| Compound | Symmetry | Method | Remark | Result |
|---|---|---|---|---|
| CdRaSiTe₄ | P2, No. 3 | HSE06+D3 | - | unit cell volume 251.9 Å³; number of atoms in the cell 7 |
| Ni4Co4Si3Ge | Pm | DFT-HSE06 | - | unit cell volume 127.4 Å³; number of formula units Z 1 |
| ε-CoSi | - | DFT-PBEsol | - | unit cell volume (Z = 4) 85.12 Å³ |
| Bi₃S₄ | R3̄m, No. 166 | optB88-vdW | - | unit cell volume (hexagonal axes) 561.0 Å³; number of formula units Z 3 |
| CuTa | Cmcm, No. 63 | DFT-HSE06 | - | unit cell volume (8 atoms) 120.2 Å³ |
| TiSi | Fm3̄m, No. 225 | DFT-PBE | - | unit cell volume (Z = 4) 132.3 Å³ |
| CuRbF₄ | Immm, No. 71 | DFT-r2SCAN | - | unit cell volume (24 atoms) 396.5 Å³ |
| NbCrO₄ | I4₁md, No. 109 | DFT-PBE | - | unit cell volume 265.6 Å³; number of atoms in the cell 24 |
| ordered Ge₀.₅Si₀.₅C | P6̄m2, No. 187 | r2SCAN+rVV10 | - | unit cell volume 60.33 Å³; number of atoms in the cell 4 |
| Sc3Pb | Pm-3m | PET-OMat-S (machine-learned potential) | - | unit cell volume (4 atoms) 95.35 Å³ |
| AgRb₂SbI₆ | P4/mmm, No. 123 | PET-MAD-S 1.6 (machine-learned potential) | - | unit cell volume 435.2 Å³; number of atoms in the cell 10 |
| SnGaRhRu | F4̄3m, No. 216 | DFT-r2SCAN | - | unit cell volume 241.9 Å³; number of atoms in the cell 16 |
| AgSi₂Bi₃ | Cc, No. 9 | DFT-PBEsol | - | unit cell volume 748.5 Å³; number of formula units Z 4 |
| InMg₂AgTe₄ | I4̄2m, No. 121 | DFT-PBEsol | - | unit cell volume 530.7 Å³; number of formula units Z 2 |
| Mo₂WTe₆ | P6̄m2, No. 187 | r2SCAN+rVV10 | - | unit cell volume 239.8 Å³; number of formula units Z 1 |
| beta-Si₃N₄ | P6₃/m, No. 176 | non-SCC DFTB (tight binding) | - | unit cell volume (14 atoms) 146.5 Å³ |
| Sn₆Se₅S | P6̄2m, No. 189 | DFT-PBEsol | - | unit cell volume (Z = 1) 313.2 Å³ |
| δ-HfN | - | r2SCAN+rVV10 | - | unit cell volume (8 atoms) 91.43 Å³; volume per atom 11.43 Å³ |
| GeSiCSn | Pmm2, No. 25 | DFT-r2SCAN | - | unit cell volume (8 atoms) 147.1 Å³ |
| InKS₂ | R3m, No. 160 | DFT-PBEsol | - | unit cell volume (hexagonal axes, Z = 3) 282.8 Å³ |
| AuPtBa₄ | C2/m, No. 12 | BEEF-vdW | - | unit cell volume 591.6 Å³; number of atoms in the cell 12; volume per atom 49.30 Å³ |
| ZnCa₂O₃ | C2/m, No. 12 | DFT-PBEsol | - | unit cell volume 291.8 Å³; number of atoms in the cell 24 |
| Mo₄CaBaO₈ | Amm2, No. 38 | PET-OMat-S (machine-learned potential) | doubtful: it relaxed to a cell whose proportions differ from the given one's by over 8% | unit cell volume 378.1 Å³; number of formula units Z 2 |
| MoCu₂Br₆ | C2/m, No. 12 | r2SCAN+U+rVV10 | - | unit cell volume 470.5 Å³; number of formula units Z 2 |
| MoAl4 | I4/m | MACE-MPA-0 (machine-learned potential) | - | unit cell volume 147.9 Å³; number of atoms in the cell 10 |
| Au₄Ru₂Sc₃Zr₃ | I4/mmm, No. 139 | DFT (LDA) | - | unit cell volume 424.9 Å³; number of atoms in the cell 24 |
| MnAg₃Li₅O₆ | Cc, No. 9 | PBE+U | - | unit cell volume 736.8 Å³; number of atoms in the cell 60 |
| TlCu3Se2 | C2/m | DFT-PBEsol | - | unit cell volume 451.0 Å³; number of atoms in the cell 24 |
| ZnMgSe₂ | P4/mmm, No. 123 | DFT-PBEsol | - | unit cell volume 77.27 Å³; number of formula units Z 1 |
| MoTi | Cmmm, No. 65 | DFT-PBE | - | unit cell volume (Z = 2) 63.83 Å³; volume per atom 15.96 Å³ |
| La3Pt4In4 | Pbam | DFT-r2SCAN | - | unit cell volume (22 atoms) 540.1 Å³; volume per atom 24.55 Å³ |
| Li₂KAs | Pmmn, No. 59 | DFT-PBEsol | - | unit cell volume 184.1 Å³; number of formula units Z 2 |